Computed values

formula; space group; theory; result
Co2Si; Pnma; DFT-r2SCAN; "interband ε2 at 3 eV 11; interband ε2 at 5 eV 7.8"
La₂MgAu₃Sn₄; P-4m2; DFT-r2SCAN; "interband ε2 at 0.5 eV 31; interband ε2 at 0.75 eV 33; interband ε2 at 1 eV 26; interband ε2 at 1.25 eV 26; interband ε2 at 1.5 eV 23; interband ε2 at 2 eV 22"
Sc₄NiAu₂Zn; R-3m; DFT-r2SCAN; "interband ε2 at 0.5 eV 90; interband ε2 at 0.75 eV 30; interband ε2 at 1 eV 13; interband ε2 at 1.25 eV 7.5; interband ε2 at 1.5 eV 7.2; interband ε2 at 2 eV 9.5"
Zr₂Cu₃Ga; Fmmm; DFT-r2SCAN; "interband ε2 at 0.5 eV 63; interband ε2 at 0.75 eV 39; interband ε2 at 1 eV 30; interband ε2 at 1.25 eV 27; interband ε2 at 1.5 eV 25; interband ε2 at 2 eV 20"
Mg₄AgIn₅; P4/mmm; DFT-r2SCAN; "interband ε2 at 3 eV 6.5; interband ε2 at 5 eV 1.4"
Ag₃Au₄Ge; I4/mmm; DFT-r2SCAN; "interband ε2 at 3 eV 7.5; interband ε2 at 5 eV 4.9"
CaLaCu; Cmcm; DFT-r2SCAN; "interband ε2 at 3 eV 5.5; interband ε2 at 5 eV 3.9"
Co₃Rh₄; I4/mmm; DFT-r2SCAN; "interband ε2 at 3 eV 17; interband ε2 at 5 eV 5.2"
Ba₃Pt₂Ga₄; C2/m; DFT-r2SCAN; "interband ε2 at 0.5 eV 63; interband ε2 at 0.75 eV 38; interband ε2 at 1 eV 29; interband ε2 at 1.25 eV 25; interband ε2 at 1.5 eV 18; interband ε2 at 2 eV 13"
Pd₄CuAg; P4/mmm; DFT-r2SCAN; "interband ε2 at 3 eV 9.6; interband ε2 at 5 eV 5.3"
SmGaSb2; C2221; r2SCAN+rVV10; "interband ε2 at 3 eV 18; interband ε2 at 5 eV 8.9"
Ca₂YRh; Amm2; r2SCAN+rVV10; "interband ε2 at 0.5 eV 66; interband ε2 at 0.75 eV 50; interband ε2 at 1 eV 29; interband ε2 at 1.25 eV 26; interband ε2 at 1.5 eV 16; interband ε2 at 2 eV 11"
Pd6SnBi; P4/mmm; DFT-r2SCAN; "interband ε2 at 0.5 eV 38; interband ε2 at 0.75 eV 27; interband ε2 at 1 eV 34; interband ε2 at 1.25 eV 47; interband ε2 at 1.5 eV 39; interband ε2 at 2 eV 34"
CaPtP₂; P2/m; DFT-r2SCAN; "interband ε2 at 3 eV 12; interband ε2 at 5 eV 8.0"
Sr2Pt2In; Immm; DFT-r2SCAN; "interband ε2 at 3 eV 8.8; interband ε2 at 5 eV 5.1"
Sn5Sb4Te; Immm; r2SCAN+rVV10; "interband ε2 at 0.5 eV 49; interband ε2 at 0.75 eV 27; interband ε2 at 1 eV 40; interband ε2 at 1.25 eV 51; interband ε2 at 1.5 eV 41; interband ε2 at 2 eV 27"